Simulation summary

compound  symmetry  system  method  remark  result
O₄SnTi  I4₁md, No. 109  O monovacancy (V_O), Wyckoff site 8b, x = 0, y = 0.2, z = 0.24, growth conditions minimizing the defect formation energy  r²SCAN with HSE06 band edges  further charges may be stable  defect formation enthalpy with the Fermi energy at midgap -0.18 eV
S₃Sb₂  C2/m, No. 12  interstitial S (Sᵢ)  r²SCAN+rVV10 with HSE06 band edges  -  ZPL (e⁻ capture at q = +2) 1.06 eV; relaxation energy E_rel (electron capture, initial charge +2) 1.13 eV
MgGa2O4  P4122  (001) surface  r2SCAN  may be polar  surface energy γ 2.25 J/m2
Ta2VN3  P-62m  -  r²SCAN, with independent particles  -  k (film, λ = 193 nm) 1.70; film refractive index at 193 nm 2.54; layer thickness d (OD = 3, λ = 193 nm) 60 nm
Bi₃O₁₂SbW₂  P1, No. 1  -  r2SCAN  -  inverse volume compressibility 55.3 GPa
BaF₆ScTl  P312, No. 149  -  r2SCAN  -  computed Eg 4.82 eV
AgAlGaPd₅  I4mm, No. 107  in the unit cell of MgPd₅AlGa  SCAN  -  density of electronic states g(E) within roughly 0.2 eV on either side of the Fermi level 0.367 states/eV per atom
AlMn₃Nb₂  P6₃/mmc, No. 194  (20-23) surface  r2SCAN  -  surface energy γ 2.41 J/m2
Al₃CoCu₈Ti₄  P4/mmm, No. 123  under 16 GPa  HSE06  doubtful: the cell isn't fully relaxed  computed Eg 0.00 eV
baddeleyite-type HfO₂  -  vacancy–F defect pair (V_Hf–F_O)  r2SCAN  -  metastable trap level Et − Ev (-2/-3) 0.97 eV
C8H12Br2O4  P21/c  F on O's site, site 4e at 0.45 0.14 0.26, in equilibrium with the phases into which the crystal would decompose  r²SCAN+rVV10 with HSE06 band edges  -  formation energy E_f of the defect with charge 0 for a Fermi level at the top of the valence band 1.64 eV; formation energy E_f of the defect with charge -1 for a Fermi level at the top of the valence band 5.32 eV
marcasite LiO2  Pnnm  (001) surface, ending in half a plane of LiO2 over LiO2, from the bulk band edges  r2SCAN  -  VBM depth below vacuum 4.74 eV
CuP₂Ti  P4/nmm, No. 129  -  r2SCAN  -  ρλ product along the least favorable axis 33.7 ×10⁻¹⁶ Ω m²
AgPdTe  P4/nmm  -  r2SCAN  -  NN Pd–Te separation 2.78 Å; NN Ag–Te separation 2.84 Å
Co₂Ni  -  thin film exposing the (001) face, slab thickness ca. 10 Å, Miller indices {100} in the underlying cubic lattice, Ru substitution at the outermost Co positions  r2SCAN  -  magnetic moment per atom 1.49 μB per atom
MnO₄Sb  Cmmm, No. 65  -  r²SCAN+U+rVV10  -  magnetic moment per atom 0.00 μB per atom
spinel Co₃Se₄  -  calculated at 600 K  r2SCAN  -  median MFP of heat-carrying phonons 44 nm; median phonon group velocity (heat-carrying modes) 2.6 km s⁻¹; τ_median of heat-conducting phonons 16 ps
O₄₇Ti₁₇  P2/m, No. 10  -  PBEsol+SOC  -  density of electronic states g(E) within roughly 0.4 eV on either side of the Fermi level 0.486 states/eV per atom; maximum spin magnetic moment on a single atom 0.818 μ_B; largest orbital moment magnitude on any atom 0.006 μ_B
TaTe₂  R-3m, No. 166  -  r²SCAN+rVV10  -  absorption cross section per particle volume (C_abs/V) for a small sphere immersed in water, 400 to 700 nm 16 μm²/μm³; absorption cross section per particle volume (C_abs/V) for a small sphere immersed in water, 700 to 1350 nm 7.5 μm²/μm³
Ca₃O₄Zn  Cmmm, No. 65  CB electrons  r²SCAN with spin–orbit coupling  -  thermoelectric power (TEP) at 300 K with doping of 1e+18 per cubic centimetre -365 μV K⁻¹; thermoelectric power (TEP) at 300 K with doping of 1e+19 per cubic centimetre -179 μV K⁻¹; thermoelectric power (TEP) at 300 K with doping of 1e+20 per cubic centimetre -52 μV K⁻¹
Pd₂PtV  P4/mmm, No. 123  -  r2SCAN  -  logarithmic derivative of the magnetic moment with respect to volume 1.52; inverse volume compressibility 197 GPa
Co₂NiRb₂S₄  Fmmm, No. 69  -  r2SCAN  -  magnetic moment per atom 0.00 μB per atom
AlInLa₄Zn₂  R-3m, No. 166  -  r2SCAN  -  elastic shear modulus 24.0 GPa; modulus of elasticity in tension 61.9 GPa; Poisson's ratio 0.29; mass density 6.09 g/cm3; inverse volume compressibility 48.5 GPa; universal anisotropic index 0.98
Fe₆Ga₅  C2/m, No. 12  calculated at 300 K  r2SCAN  metallic, and in good metals electrons carry most of the heat; the lattice part leaves out scattering by electrons, so may be too high  lattice contribution to the thermal conductivity parallel to a 2.5 W/(m·K); b-axis lattice thermal conductivity 2.1 W/(m·K); lattice thermal conductivity along the c axis 2.2 W/(m·K)
Mg2SiGeAs4  I-4  -  LDA  doubtful  average high-frequency dielectric constant 11.15; n_avg (long-wavelength limit, mean over directions) 3.339
Gd₄K₂Na₂Nb₂O₁₃  C2/c, No. 15  -  r2SCAN  the magnetic order is undecided  max. atomic moment 6.87 μ_B; spontaneous magnetization 0.00 T; E(lowest non-FM order) − E(FM) -2 meV per magnetic atom
MoV₃  Cmcm, No. 63  (010) surface, slab thickness = 8.4 Å  HSE06  -  computed Eg 0.00 eV
CaPd₃Pt₆Sr₂  R-3m, No. 166  -  r2SCAN  -  elastic shear modulus 56.2 GPa; modulus of elasticity in tension 149 GPa; Poisson's ratio 0.32; mass density 12.4 g/cm3; inverse volume compressibility 140 GPa; universal anisotropic index 0.18
NiCo2In3  P4/mmm  -  HSE06  -  computed Eg 0.00 eV
N₂SeZr₂  P6₃/mmc, No. 194  Se-on-N antisite (Se_N)  HSE06  -  trap level Et − Ev (+1/0) 1.14 eV; trap depth Ec − Et (+1/0) 0.01 eV
Co₄Fe₅  I4/mmm, No. 139  -  r2SCAN  -  ε2^inter(3 eV) 18; ε2^inter(5 eV) 5.0
Sr3Cu4Ga4  Immm  -  r2SCAN  -  ε2^inter(0.5 eV) 65; ε2^inter(0.75 eV) 44; ε2^inter(1 eV) 41; ε2^inter(1.25 eV) 29; ε2^inter(1.5 eV) 20; ε2^inter(2 eV) 9.7